| crystal | space group | method | result |
|---|---|---|---|
| monoclinic Cu$_{2}$Sc$_{2}$Zn$_{3}$ | C2/m, No. 12 | DFT (r2SCAN) | unit cell volume (Z = 2) 220.1 Å³ |
| monoclinic AlAsBeCs$_{2}$O$_{8}$Ti | Pc, No. 7 | hybrid DFT (HSE06) | unit cell volume (28 atoms) 479.1 Å³; volume per atom 17.11 Å³ |
| orthorhombic NiPd$_{2}$Pt$_{3}$Si$_{4}$ | Amm2, No. 38 | PET-OMat-S (machine-learned potential) | unit cell volume 283.4 Å³; number of formula units Z 2; volume per atom 14.17 Å³ |
| DyZnAl | P-62m | DFT (PBEsol) | unit cell volume (Z = 3) 177.3 Å³ |
| orthorhombic Cs$_{2}$CuNbSe$_{4}$ | Fddd, No. 70 | r2SCAN-L | unit cell volume (Z = 8) 2222 Å³ |
| D022 Ni$_{3}$V | I4/mmm, No. 139 | DFT (PBEsol) | unit cell volume 86.08 Å³; number of formula units Z 2 |
| cubic InO$_{6}$Sr$_{2}$V | Fm$\bar{3}$m, No. 225 | DFT (PBEsol) | unit cell volume 502.9 Å³; number of formula units Z 4; volume per atom 12.57 Å³ |
| orthorhombic CrCuO$_{4}$ | Cmcm, No. 63 | PET-OMat-S (machine-learned potential) | unit cell volume (Z = 4) 292.5 Å³ |
| monoclinic BGa$_{3}$N$_{2}$P$_{2}$ | Pm, No. 6 | revM06 | unit cell volume 107.9 Å³; number of formula units Z 1 |
| trigonal AsITe | P3m1, No. 156 | optB86b-vdW | unit cell volume (Z = 1) 94.92 Å³ |
| Bi2SbS4Br | C2/m | r2SCAN+rVV10 | unit cell volume 393.0 Å³; number of atoms in the cell 16 |
| Ti3Ir2Zn3 | P-62m | MACE-MPA-0 (machine-learned potential) | unit cell volume 125.3 Å³; number of atoms in the cell 8 |
| orthorhombic RuTi$_{3}$ | Immm, No. 71 | SCAN+rVV10 | unit cell volume (8 atoms) 123.9 Å³; volume per atom 15.49 Å³ |
| Hf2PdCu | P4/mmm | DFT (PBEsol) | unit cell volume 68.07 Å³; number of atoms in the cell 4 |
| CaAgVO4 | Pnma | DFT (r2SCAN) | unit cell volume 387.5 Å³; number of atoms in the cell 28; volume per atom 13.84 Å³ |
| B2 MnNi | - | DFT (r2SCAN) | unit cell volume (2 atoms) 24.87 Å³ |